Calculated properties

Zn4TeSe2S (space group I-42m) / DFT-r2SCAN (remark: signs depend on the cell's orientation) / second-harmonic coefficient (d14) 24.3 pm/V
MgGa$_{2}$Te$_{4}$ (space group I$\bar{4}$) / DFT-r2SCAN (remark: signs depend on the cell's orientation) / second-harmonic coefficient (d14) 70.1 pm/V / second-harmonic coefficient (d31) -18.0 pm/V
gold monocyanide (AuCN) (space group P6mm) / DFT-r2SCAN (remark: signs depend on the cell's orientation) / second-harmonic coefficient (d31) 12.8 pm/V / second-harmonic coefficient (d33) -0.16 pm/V
CuAl5Te8 (space group C2) / DFT-r2SCAN (remark: signs depend on the cell's orientation) / second-harmonic coefficient (d16) -38.5 pm/V / second-harmonic coefficient (d23) 35.7 pm/V / second-harmonic coefficient (d22) -8.20 pm/V / second-harmonic coefficient (d14) 0.77 pm/V
MgIn$_{2}$Te$_{2}$Se$_{2}$ (space group C2) / DFT-r2SCAN (remark: signs depend on the cell's orientation) / second-harmonic coefficient (d16) -56.6 pm/V / second-harmonic coefficient (d23) 39.2 pm/V / second-harmonic coefficient (d14) -5.19 pm/V / second-harmonic coefficient (d22) -1.45 pm/V
lizardite-1T (Mg$_{3}$Si$_{2}$O$_{5}$(OH)$_{4}$) / DFT-r2SCAN (remark: signs depend on the cell's orientation) / second-harmonic coefficient (d33) -0.96 pm/V / second-harmonic coefficient (d11) -0.19 pm/V / second-harmonic coefficient (d31) -0.04 pm/V
Na$_{3}$Sr$_{3}$GaP$_{4}$ (space group P6$_{3}$mc) / DFT-r2SCAN (remark: signs depend on the cell's orientation) / second-harmonic coefficient (d33) 19.9 pm/V / second-harmonic coefficient (d31) -12.9 pm/V
La$_{2}$O$_{2}$(SeO$_{3}$) (space group Pc) / DFT-r2SCAN (remark: signs depend on the cell's orientation) / second-harmonic coefficient (d11) 0.73 pm/V / second-harmonic coefficient (d33) -0.72 pm/V / second-harmonic coefficient (d32) -0.51 pm/V / second-harmonic coefficient (d31) -0.37 pm/V / second-harmonic coefficient (d13) -0.12 pm/V / second-harmonic coefficient (d12) -0.03 pm/V
Mg$_{2}$CdZnO$_{4}$ (space group I$\bar{4}$2m) / DFT-r2SCAN (remark: signs depend on the cell's orientation) / second-harmonic coefficient (d14) 5.48 pm/V
Al2Si2O5(OH)4 (space group P1) / DFT-r2SCAN (remark: signs depend on the cell's orientation) / second-harmonic coefficient (d13) 0.03 pm/V / second-harmonic coefficient (d11) -0.01 pm/V / second-harmonic coefficient (d31) 0.01 pm/V / second-harmonic coefficient (d23) 0.00 pm/V
NaH2PO4·H2O (space group Pna21) / DFT-r2SCAN (remark: signs depend on the cell's orientation) / second-harmonic coefficient (d33) 0.40 pm/V / second-harmonic coefficient (d31) -0.20 pm/V / second-harmonic coefficient (d32) -0.09 pm/V
LaP2 (space group Cc) / DFT-r2SCAN (remark: signs depend on the cell's orientation) / second-harmonic coefficient (d11) -122 pm/V / second-harmonic coefficient (d32) -62.0 pm/V / second-harmonic coefficient (d33) 39.8 pm/V / second-harmonic coefficient (d12) -28.7 pm/V / second-harmonic coefficient (d31) -15.6 pm/V / second-harmonic coefficient (d13) -11.0 pm/V
CaY2ZrO6 (space group R3) / DFT-r2SCAN (remark: signs depend on the cell's orientation) / second-harmonic coefficient (d11) 0.93 pm/V / second-harmonic coefficient (d31) 0.33 pm/V / second-harmonic coefficient (d22) -0.26 pm/V / second-harmonic coefficient (d33) 0.17 pm/V
PrZr3F15 (space group R3m) / DFT-r2SCAN (remark: signs depend on the cell's orientation) / second-harmonic coefficient (d33) -0.38 pm/V / second-harmonic coefficient (d22) -0.22 pm/V / second-harmonic coefficient (d31) 0.14 pm/V
ZrMo2O8 (space group Pmn21) / DFT-r2SCAN (remark: signs depend on the cell's orientation) / second-harmonic coefficient (d33) -2.64 pm/V / second-harmonic coefficient (d31) -0.48 pm/V / second-harmonic coefficient (d32) -0.12 pm/V
NaSm$_{3}$GeS$_{7}$ (space group P6$_{3}$) / DFT-r2SCAN (remark: signs depend on the cell's orientation) / second-harmonic coefficient (d31) 2.95 pm/V / second-harmonic coefficient (d33) -0.06 pm/V
NaTb(SO$_{4}$)$_{2}$·H$_{2}$O (space group P3$_{1}$21) / DFT-r2SCAN (remark: signs depend on the cell's orientation) / second-harmonic coefficient (d11) 0.01 pm/V
batisite (Na$_{2}$BaTi$_{2}$Si$_{4}$O$_{14}$) (space group Ima2) / DFT-r2SCAN (remark: signs depend on the cell's orientation) / second-harmonic coefficient (d33) -5.83 pm/V / second-harmonic coefficient (d31) -2.68 pm/V / second-harmonic coefficient (d32) -2.35 pm/V
MgAl$_{2}$TeSe$_{3}$ (space group P1) / DFT-r2SCAN (remark: signs depend on the cell's orientation) / second-harmonic coefficient (d23) -1.39 pm/V / second-harmonic coefficient (d22) -0.55 pm/V / second-harmonic coefficient (d16) -0.15 pm/V / second-harmonic coefficient (d12) -0.03 pm/V
Ba$_{2}$MoO$_{5}$ (space group Pna2$_{1}$) / DFT-r2SCAN (remark: signs depend on the cell's orientation) / second-harmonic coefficient (d33) 1.59 pm/V / second-harmonic coefficient (d31) 1.46 pm/V / second-harmonic coefficient (d32) -0.73 pm/V
BaSrMgAsP (space group Cmc2$_{1}$) / DFT-r2SCAN (remark: signs depend on the cell's orientation) / second-harmonic coefficient (d33) -28.8 pm/V / second-harmonic coefficient (d31) 4.08 pm/V / second-harmonic coefficient (d32) 0.88 pm/V
Al$_{5}$As$_{3}$S$_{3}$ (space group Pmm2) / DFT-r2SCAN (remark: signs depend on the cell's orientation) / second-harmonic coefficient (d31) 13.0 pm/V / second-harmonic coefficient (d32) -12.6 pm/V / second-harmonic coefficient (d33) 4.25 pm/V
MgAl$_{10}$O$_{16}$ (space group R3m) / DFT-r2SCAN (remark: signs depend on the cell's orientation) / second-harmonic coefficient (d22) -0.10 pm/V / second-harmonic coefficient (d31) -0.07 pm/V / second-harmonic coefficient (d33) -0.06 pm/V